Simulation summary

r²SCAN+rVV10 gives TaN(10-11) [P-6m2] on BaSe3(101) a shortest distance across the interface of 2.49 Å and an interfacial dipole of 0.94 eV. r²SCAN+rVV10 predicts that P-3m1 Sc2C(10-10) on I4/mmm Ca4Bi2O(001) has a shortest distance across the interface of 2.61 Å and an interfacial dipole of -0.01 eV. r²SCAN+rVV10 gives I4/mmm TiAl3(112) on R-3m Bi2GeTe4(0001) a shortest distance across the interface of 2.76 Å. r²SCAN+rVV10 gives Ti3InN(111) on MoSe2(0001) a shortest distance across the interface of 2.55 Å and an interfacial dipole of -0.0364 eV. r²SCAN+rVV10 predicts that β-MoTe2(001) on MoSe2(0001) has a shortest distance across the interface of 3.63 Å and an interfacial dipole of -0.0521 eV. r²SCAN+rVV10 predicts that NiSi(111) on HfS2(0001) has a shortest distance across the interface of 2.15 Å and an interfacial dipole of -0.71 eV. r²SCAN+rVV10 gives Ti(0001) on NiSb(0001), fit 2 a shortest distance across the interface of 2.35 Å and a work function difference (Ti minus NiSb) of 0.0206 eV. r²SCAN+rVV10 gives Ibam SiS2(100) on Pn-3m SiC2N4(111) a shortest distance across the interface of 1.71 Å. r²SCAN+rVV10 gives Zr5Ge3(0001) on KSmS2(0001) a shortest distance across the interface of 2.60 Å and an interfacial dipole of 2.53 eV. r²SCAN+rVV10 predicts that TaRu(111) on Rb2PtC2(10-10) has a shortest distance across the interface of 1.99 Å and an interfacial dipole of 2.86 eV. r²SCAN+rVV10 gives P-6m2 WN(10-10) on F-43m AlP(110) a shortest distance across the interface of 1.84 Å and an interfacial dipole of 0.50 eV. r²SCAN+rVV10 gives Pnma Cr3C(010) on P21/c La2Si2O7(001) a shortest distance across the interface of 1.90 Å and an interfacial dipole of 1.54 eV.